Simulation summary

SevenNet-0 (machine-learned potential) predicts that the (100) surface of Nb3Rh7 (#12) (20.6-Å-thick slab) has a surface energy per unit area of 2.1 J/m2.
r2SCAN gives the (11-20) surface of Ba3Co(CN)3 (P63/m) (no spin) a surface energy per unit area of 0.6 J/m2.
r2SCAN+rVV10 gives the (311) surface of MgV2O6·2H2O (C2/m) a surface energy per unit area of 0.5 J/m2.
r2SCAN predicts that the (331) surface of MnFe7 (#225) has a surface energy per unit area of 2.3 J/m2.